{"formula": "In₃AlO₆", "sg": "P-6m2, #187", "case": "-0.8% [11-20] uniaxial strain", "xc": "PBEsol", "ΔE vs. the undeformed cell [meV/atom]": 0.408, "uniaxial stress σ (positive in tension) [GPa]": -1.203}